Computed values

1. Ir3Fe (space group No. 194), lattice fixed to that of WIr3: PBEsol+DMFT Sommerfeld coefficient 29.856 mJ/(mol K²)
2. PtPdNi3 (space group Imm2): PBEsol+DMFT Sommerfeld coefficient 64.45 mJ/(mol K²)
3. LaCr2Si2C (space group P4/mmm): PBEsol+DMFT Sommerfeld coefficient 19.614 mJ/(mol K²)
4. Zn9Pd2Ca3 (space group No. 71): r2SCAN, harmonic, at constant volume harmonic vibrational heat capacity at 298 K calculated with r2SCAN 336 J/(mol K)